Calculated properties

- bowieite (rhodium(III) sulfide): DFT-r2SCAN conduction-band Fröhlich electron–phonon coupling constant 0.084, electron polaron binding energy E<sub>p</sub> 2.5 meV, Fröhlich coupling constant α for holes 0.063, polaron binding energy for holes 1.8 meV, hole effective mass including the polaron correction 0.68 m_0
- MgGa2TeSe3 (P1): r2SCAN+rVV10 and r2SCAN conduction-band Fröhlich electron–phonon coupling constant 0.470, electron polaron binding energy E<sub>p</sub> 15 meV, conduction-band polaron mass 0.23 m_0, Fröhlich coupling constant α for holes 0.997, polaron binding energy for holes 31 meV, ⟨ħω_LO⟩ 31 meV
- calcium metavanadate (C2/m): DFT-r2SCAN conduction-band Fröhlich electron–phonon coupling constant 3.77, electron polaron binding energy E<sub>p</sub> 280 meV, conduction-band polaron mass 7.0 m_0, Fröhlich coupling constant α for holes 4.38, polaron binding energy for holes 357 meV, ⟨ħω_LO⟩ 73 meV
- potassium lithium sulfate (P6<sub>3</sub>): DFT-r2SCAN conduction-band Fröhlich electron–phonon coupling constant 3.69, electron polaron binding energy E<sub>p</sub> 193 meV, conduction-band polaron mass 1.4 m_0, Fröhlich coupling constant α for holes 11.0, ⟨ħω_LO⟩ 50 meV
- InSbSe (Pm): r2SCAN+rVV10 and r2SCAN conduction-band Fröhlich electron–phonon coupling constant 0.404, electron polaron binding energy E<sub>p</sub> 8.7 meV, conduction-band polaron mass 0.39 m_0, Fröhlich coupling constant α for holes 0.714, polaron binding energy for holes 15 meV, ⟨ħω_LO⟩ 21 meV
- barium dodecahydro-closo-dodecaborate (P31c): DFT-r2SCAN conduction-band Fröhlich electron–phonon coupling constant 2.65, electron polaron binding energy E<sub>p</sub> 59 meV, conduction-band polaron mass 1.1 m_0, ⟨ħω_LO⟩ 21 meV
- Li2BaSiO4 (P63cm): DFT-r2SCAN conduction-band Fröhlich electron–phonon coupling constant 3.53, electron polaron binding energy E<sub>p</sub> 165 meV, conduction-band polaron mass 1.1 m_0, ⟨ħω_LO⟩ 44 meV
- BeZnSn<sub>2</sub>As<sub>4</sub> (I-4): DFT-r2SCAN conduction-band Fröhlich electron–phonon coupling constant 0.065, electron polaron binding energy E<sub>p</sub> 1.9 meV, conduction-band polaron mass 0.069 m_0, Fröhlich coupling constant α for holes 0.131, polaron binding energy for holes 3.8 meV, hole effective mass including the polaron correction 0.26 m_0
- wolframite indium tantalate (P2/c): DFT-r2SCAN conduction-band Fröhlich electron–phonon coupling constant 2.41, electron polaron binding energy E<sub>p</sub> 187 meV, conduction-band polaron mass 1.8 m_0, Fröhlich coupling constant α for holes 3.34, polaron binding energy for holes 264 meV, hole effective mass including the polaron correction 4.6 m_0
- strontium metaborate (P2<sub>1</sub>/c): DFT-r2SCAN conduction-band Fröhlich electron–phonon coupling constant 2.93, electron polaron binding energy E<sub>p</sub> 209 meV, conduction-band polaron mass 1.3 m_0, ⟨ħω_LO⟩ 68 meV
- barium tetrafluoroborate (R-3m): DFT-r2SCAN conduction-band Fröhlich electron–phonon coupling constant 5.78, ⟨ħω_LO⟩ 35 meV
- NaSmTe2 (R-3m): r2SCAN+rVV10 and r2SCAN conduction-band Fröhlich electron–phonon coupling constant 1.39, electron polaron binding energy E<sub>p</sub> 30 meV, conduction-band polaron mass 0.56 m_0, Fröhlich coupling constant α for holes 1.44, polaron binding energy for holes 31 meV, hole effective mass including the polaron correction 0.69 m_0
- LaCuSeS (P2<sub>1</sub>/c): DFT-r2SCAN conduction-band Fröhlich electron–phonon coupling constant 0.956, electron polaron binding energy E<sub>p</sub> 25 meV, conduction-band polaron mass 0.51 m_0, Fröhlich coupling constant α for holes 1.02, polaron binding energy for holes 27 meV, hole effective mass including the polaron correction 0.56 m_0
- Ba<sub>2</sub>ThS<sub>6</sub> (P4<sub>2</sub>/nmc): r2SCAN+rVV10 and r2SCAN conduction-band Fröhlich electron–phonon coupling constant 2.29, electron polaron binding energy E<sub>p</sub> 67 meV, Fröhlich coupling constant α for holes 2.70, polaron binding energy for holes 80 meV
- Ag<sub>2</sub>BeSiTe<sub>4</sub> (I-4): r2SCAN+rVV10 and r2SCAN conduction-band Fröhlich electron–phonon coupling constant 0.219, electron polaron binding energy E<sub>p</sub> 6.0 meV, conduction-band polaron mass 0.31 m_0, Fröhlich coupling constant α for holes 0.221, polaron binding energy for holes 6.0 meV, hole effective mass including the polaron correction 0.30 m_0
- FLiBe (R-3): DFT-r2SCAN conduction-band Fröhlich electron–phonon coupling constant 3.73, electron polaron binding energy E<sub>p</sub> 308 meV, conduction-band polaron mass 1.8 m_0, Fröhlich coupling constant α for holes 17.3, ⟨ħω_LO⟩ 78 meV
- Ba2La2O5 (Pnma): DFT-r2SCAN conduction-band Fröhlich electron–phonon coupling constant 2.77, electron polaron binding energy E<sub>p</sub> 148 meV, conduction-band polaron mass 1.0 m_0, ⟨ħω_LO⟩ 51 meV
- CaSc2O4 (Pnma): DFT-r2SCAN conduction-band Fröhlich electron–phonon coupling constant 2.64, electron polaron binding energy E<sub>p</sub> 212 meV, conduction-band polaron mass 1.8 m_0, ⟨ħω_LO⟩ 78 meV
- TmWO<sub>4</sub>Br (P-1): DFT-r2SCAN conduction-band Fröhlich electron–phonon coupling constant 4.22, electron polaron binding energy E<sub>p</sub> 185 meV, conduction-band polaron mass 4.6 m_0, ⟨ħω_LO⟩ 41 meV